We ran PBE+D3(BJ) on platinum diphosphide (space group P3̄m1) and found that its volume of the unit cell (Z = 1) is 43.41 Å³.
When CaCdPb (space group P6̄2m) is calculated with DFT-PBEsol, the volume of the unit cell is 241.3 Å³ and the number of atoms in the cell is 9.